Ca2Hg11Pb5 in P3m1; r2SCAN; calculated density 11.50 g/cm³; E_hull (compound itself excluded from the hull) 23 meV atom⁻¹; cohesive energy (E_coh) 1.47 eV/atom; DOS(EF) 0.35 per eV per atom
KTiF2BrCl in I4/mmm; r2SCAN; calculated density 3.017 g/cm³; average nearest-neighbour interatomic distance 2.362 angstrom; unit-cell edge length a 5.556 angstrom; c lattice constant 17.14 angstrom; nearest-neighbor distance averaged over Cl atoms 2.443 angstrom; nearest-neighbor distance averaged over Br atoms 2.585 angstrom
non-crystalline Ge–Te–Se (48 at.% Ge, 29 at.% Te and 23 at.% Se); r2SCAN+rVV10 (remark: a learned potential made the glass); mass density (ρ) 5.23 g/cm³
non-crystalline Si–Te–Se (17 at.% Si, 67 at.% Te and 16 at.% Se); r2SCAN+rVV10 (remark: a learned potential made the glass); mass density (ρ) 4.863 g/cm³; Young modulus 16.694 GPa; mean coordination number 2.423; avg. bond length 2.597 angstrom; formation energy relative to the pure elements -0.026 eV/atom
non-crystalline Zn-Sn-In-O (cation ratio Zn:Sn:In = 43:37:20); r2SCAN+rVV10 (remark: a learned potential made the glass); mass density (ρ) 6.39 g/cm³
Au8Zn2Cd in C2/m; r2SCAN; calculated density 16.02 g/cm³; average nearest-neighbour interatomic distance 2.725 angstrom; ∠(a, c) of the conventional cell 109.1 deg; Cd-site bond length averaged over the 12 nearest neighbours 2.954 angstrom
orthorhombic Bi₂GaIn₄ in Cmmm; r2SCAN+rVV10; calculated density 8.13 g/cm³
orthorhombic ordered AgBr₀.₅Cl₀.₅ in Cmmm; PBEsol; calculated density 4.837 g/cm³; average nearest-neighbour interatomic distance 2.564 angstrom; unit-cell edge length a 9.897 angstrom; lattice constant b 10.58 angstrom; c lattice constant 4.344 angstrom; Ag-site bond length averaged over the 4 nearest neighbours 2.611 angstrom